Calculated properties

Within PBEsol, Al1 Co1 Se1 Te1 [No. 156] is found to have a conventional cell volume of 75.17 Å³ and a number of formula units Z of 1.

Within r2SCAN, Al1 Au3 Ga2 [No. 59] is found to have a conventional cell volume (12 atoms) of 207.7 Å³.

Within r²SCAN+rVV10, BaUO3Br [I4mm] is found to have a conventional cell volume of 254.9 Å³, a number of formula units Z of 2 and a volume per atom of 21.24 Å³.

Cu1 Rh2 Zr1 [No. 123] was studied in rev-vdW-DF2, where its conventional cell volume (4 atoms) equals 60.09 Å³ and its volume per atom equals 15.02 Å³.

Be2 Cd1 Te4 Zn1 [No. 82] was studied in r²SCAN+D4, where its conventional cell volume equals 423.5 Å³, its number of formula units Z equals 2 and its volume per atom equals 26.47 Å³.

anduoite (RuAs2) was studied in MACE-MPA-0+D3(BJ) (machine-learned potential), where its conventional cell volume equals 99.56 Å³ and its number of atoms in the cell equals 6.

Within r²SCAN+rVV10, In26 Li1 Mo1 P26 [No. 216] is found to have a conventional cell volume of 5536 Å³ and a number of formula units Z of 4.

In2NP [R3m] was studied in PBEsol, where its conventional cell volume (hexagonal axes, Z = 3) equals 241.8 Å³ and its volume per atom equals 20.15 Å³.

KCuGaF6 [P-421m] was studied in r²SCAN+rVV10, where its conventional cell volume equals 240.8 Å³ and its number of formula units Z equals 2.

Ca1 O6 V2 [No. 12] was studied in PBEsol+U, where its conventional cell volume equals 250.6 Å³ and its number of formula units Z equals 2.

Al2 Mg1 S4 [No. 164] was studied in HSE06+D3, where its conventional cell volume equals 138.2 Å³, its number of formula units Z equals 1 and its volume per atom equals 19.74 Å³.

B2 W0.5Mo0.5 [No. 221] was studied in r2SCAN, where its conventional cell volume (2 atoms) equals 31.68 Å³.

KNa2Au3As2 [R-3m] was studied in SG4, where its conventional cell volume (hexagonal axes) equals 561.1 Å³ and its number of formula units Z equals 3.

H2 Na1 P1 S4 [No. 4] was studied in r2SCAN, where its conventional cell volume (Z = 4) equals 662.4 Å³ and its volume per atom equals 20.70 Å³.

ScYGaN3 [Cm] was studied in PBEsol, where its conventional cell volume equals 332.5 Å³ and its number of atoms in the cell equals 24.

B2 O5 Sr1 Zn1 [No. 5] was studied in r2SCAN, where its conventional cell volume equals 212.8 Å³ and its number of atoms in the cell equals 18.

Lu1 O4 Ta1 [No. 31] was studied in PBEsol, where its conventional cell volume equals 251.5 Å³, its number of formula units Z equals 2 and its volume per atom equals 20.96 Å³.

Within PBEsol, Al2 Ga3 N4 Sb1 [No. 160] is found to have a conventional cell volume (hexagonal axes) of 412.8 Å³ and a number of atoms in the cell of 30.

Al2 Ge1 [No. 164] was studied in rVV10, where its conventional cell volume equals 60.31 Å³, its number of formula units Z equals 1 and its volume per atom equals 20.10 Å³.

As1 Nb1 O5 [No. 85] was studied in PET-OMat-S (machine-learned potential), where its conventional cell volume equals 187.3 Å³ and its number of formula units Z equals 2.

Ba2 S6 Sn1 Ti1 [No. 99] was studied in r2SCAN, where its conventional cell volume equals 258.2 Å³, its number of atoms in the cell equals 10 and its volume per atom equals 25.82 Å³.

Within RPBE, Cd3 Cs2 Te4 [No. 72] is found to have a conventional cell volume of 1593 Å³ and a number of formula units Z of 4.

Within PBEsol, Cs1 Cu1 F6 [No. 148] is found to have a conventional cell volume (hexagonal axes) of 387.4 Å³, a number of atoms in the cell of 24 and a volume per atom of 16.14 Å³.

Within PBE, Au3 W5 [No. 229] is found to have a conventional cell volume of 266.6 Å³ and a number of formula units Z of 2.